Calculated properties

crystal  symmetry  method  result
ReMoS₂Te₂  P3m1, trigonal  LDA  volume of the conventional unit cell 118.6 Å³; number of formula units Z 1
SrAgAs  P6̄m2, hexagonal  HSE06  unit-cell volume 76.61 Å³; number of formula units Z 1
Fe2Ni  P-3m1  r²SCAN  cell volume (3 atoms) 34.49 Å³
InBiTaSbO8  Cm  SevenNet-0+D3(BJ) (machine-learned potential)  unit-cell volume (Z = 2) 324.7 Å³; volume per atom 13.53 Å³